Within r²SCAN+rVV10 and r²SCAN, orthorhombic MoO3 is found to have a Fröhlich coupling constant α for holes of 2.47, a binding energy E_pol of a hole polaron of 208 meV and a hole polaron effective mass of 3.4 m_0.
Within r2SCAN, triclinic CeHf3O8 (#1) is found to have a Fröhlich coupling constant α for holes of 3.75, a binding energy E_pol of a hole polaron of 269 meV and a mean polar LO phonon energy of 68 meV.
Within r2SCAN, monoclinic Ca2MoO5 (#5) is found to have a Fröhlich coupling constant α for holes of 4.51, a binding energy E_pol of a hole polaron of 354 meV and a mean polar LO phonon energy of 75 meV.
Within r2SCAN, CsSbClF3 (I-42m) is found to have a Fröhlich coupling constant α for holes of 11.0 and a mean polar LO phonon energy of 24 meV.